First-principles data

r2SCAN+U run on InMoO4 in C2/c, no. 15 finished: C11 = 311 GPa, C12 = 91.2 GPa, C13 = 188 GPa, C22 = 178 GPa, C23 = 124 GPa, C33 = 280 GPa
r2SCAN+rVV10 run on BaAu2F12 in P-4m2, no. 115 (remark: elastically unstable) finished: C11 = 19.9 GPa, C12 = 21.6 GPa, C13 = 14.0 GPa, C33 = 27.6 GPa, C44 = -0.4 GPa, C66 = 11.5 GPa
r²SCAN run on Sc4RhAgAu2 in R-3m, no. 166 finished: C11 = 166 GPa, C12 = 94.5 GPa, C13 = 83.7 GPa, C33 = 178 GPa, C44 = 23.5 GPa, C14 = -4.7 GPa
r²SCAN run on ordered Mg0.125Zn0.875O in Cm, no. 8 finished: C44 = 41.1 GPa, C55 = 39.7 GPa, C66 = 39.8 GPa, C15 = 0.0 GPa, C25 = -0.2 GPa, C35 = 0.2 GPa
r2SCAN+rVV10 run on La4BiAs2 in Cmcm, no. 63 finished: C11 = 101 GPa, C12 = 45.5 GPa, C13 = 34.1 GPa, C22 = 76.4 GPa, C23 = 49.6 GPa, C33 = 80.6 GPa
r2SCAN+rVV10 run on C3H5N5O3Zn in Cc, no. 9 finished: C11 = 83.9 GPa, C12 = 39.4 GPa, C13 = 29.3 GPa, C22 = 65.1 GPa, C23 = 24.0 GPa, C33 = 42.0 GPa
r²SCAN run on La2Mg3Ni2In in Cm finished: C44 = 54.3 GPa, C55 = 37.3 GPa, C66 = 24.7 GPa, C15 = 1.5 GPa, C25 = 1.2 GPa, C35 = 0.1 GPa
r2SCAN+rVV10 run on C6H4N3NaO3S in P21/c finished: C46 = 0.0 GPa
r²SCAN run on ordered Ta0.5Nb0.5Fe2 in F-43m, no. 216 finished: C11 = 293 GPa, C12 = 137 GPa, C44 = 110 GPa
r2SCAN+rVV10 run on C8H7Co2O6P in Cc, no. 9 finished: C46 = 0.2 GPa
r2SCAN+U run on La2CoHfO6 in P21/c, no. 14 finished: C11 = 262 GPa, C12 = 119 GPa, C13 = 120 GPa, C22 = 227 GPa, C23 = 119 GPa, C33 = 226 GPa
r²SCAN run on MgIrSn2 in Cmcm finished: C11 = 151 GPa, C12 = 76.1 GPa, C13 = 83.5 GPa, C22 = 182 GPa, C23 = 67.8 GPa, C33 = 181 GPa
r²SCAN run on La3Fe2Cu2Si4 in Immm, no. 71 finished: C11 = 185 GPa, C12 = 51.0 GPa, C13 = 57.7 GPa, C22 = 148 GPa, C23 = 64.4 GPa, C33 = 156 GPa
r2SCAN+rVV10 run on C10H10Cd2N4O10 in P21/c, no. 14 finished: C46 = 1.9 GPa
r2SCAN+rVV10 run on Cu(NH3)2CO3 in P21/c finished: C11 = 49.5 GPa, C12 = 22.8 GPa, C13 = 22.2 GPa, C22 = 51.0 GPa, C23 = 24.5 GPa, C33 = 40.9 GPa
r²SCAN run on ZrNbMn in Imma finished: C44 = 63.9 GPa, C55 = 46.1 GPa, C66 = 60.3 GPa
r²SCAN run on ZnMnInS4 in Imma, no. 74 finished: C11 = 126 GPa, C12 = 41.4 GPa, C13 = 64.8 GPa, C22 = 137 GPa, C23 = 66.5 GPa, C33 = 110 GPa
r²SCAN run on Rh3Zn5 in Cmmm, no. 65 finished: C11 = 166 GPa, C12 = 177 GPa, C13 = 150 GPa, C22 = 267 GPa, C23 = 92.4 GPa, C33 = 275 GPa
r²SCAN run on Mg2Ag3Au2 in C2/m, no. 12 finished: C44 = 46.0 GPa, C55 = 27.5 GPa, C66 = 51.4 GPa, C15 = -21.8 GPa, C25 = 6.4 GPa, C35 = 11.3 GPa
r²SCAN run on LuIr2 in Fd-3m finished: C11 = 330 GPa, C12 = 174 GPa, C44 = 121 GPa
r²SCAN run on Na2C2O4N8·3H2O in C2, no. 5 finished: C11 = 49.3 GPa, C12 = 22.2 GPa, C13 = 18.4 GPa, C22 = 65.1 GPa, C23 = 12.5 GPa, C33 = 24.8 GPa
r2SCAN+rVV10 run on InTi4Se8 in R-3m finished: C11 = 114 GPa, C12 = 23.8 GPa, C13 = 11.3 GPa, C33 = 31.9 GPa, C44 = 19.5 GPa, C14 = -6.3 GPa
r2SCAN+U run on Mg2NiO3 in P-3m1, no. 164 finished: C11 = 354 GPa, C12 = 98.6 GPa, C13 = 93.6 GPa, C33 = 352 GPa, C44 = 122 GPa, C14 = -8.4 GPa
r²SCAN run on Zr2Ga3 in Fdd2, no. 43 finished: C44 = 78.0 GPa, C55 = 77.3 GPa, C66 = 66.3 GPa